compound  symmetry  functional  remark  result
wolframite-type NiO4W  -  DFT-HSE06  not the ground state  volume of the conventional unit cell 128.4 Å³; number of formula units Z 2
Br4Cl2PtTl2  I4/mmm  WC  -  unit cell volume 482.5 Å³; number of formula units Z 2; volume per atom 26.81 Å³
NaTaO3  R3c  DFT-PBEsol  -  unit cell volume (hexagonal axes, 30 atoms) 356.6 Å³
Cl3HHg  P-1  SCAN+rVV10  -  unit cell volume (10 atoms) 242.9 Å³
Rh3Zn2Si  P-3m1  DFT-r2SCAN  -  cell volume V (Z = 1) 77.52 Å³; volume per atom 12.92 Å³
P2SiZr  Pm  DFT-PBEsol  -  cell volume (Z = 1) 65.52 Å³
Ga2LaPdZn  F222  HISS+SOC  -  volume of the conventional unit cell (20 atoms) 393.8 Å³
gamma-CsI3Pb  Pnma  DFT-PBE  -  unit cell volume (Z = 4) 960.9 Å³